Computed values

Compound; Symmetry; Case; Method; Remark; Result
SrSn (010) (Cmcm) grown on ZrMo2O8 (001) (C2/c); -; -; r²SCAN+rVV10; -; "minimum atom–atom distance between film and substrate 2.26 Å; interface dipole Δ -3.06 eV"
Na2CdGe2Se6; Cc; -; r²SCAN+rVV10; -; "energy above the hull (EAH) 5 meV/atom; energy of cohesion 3.24 eV per atom; density ρ 4.32 g/cm^3"
Er5 O12 V2; P-1; -; r²SCAN+U; -; "shortest V–O bond length 1.80 Å; shortest Er–O bond length 2.24 Å"
SrTiO3; -; Be migration by the interstitial mechanism, tetragonal, charge +2; RPA+ on r²SCAN's orbitals; this method missed its lab check; E_mig for diffusion in three dimensions 1.31 eV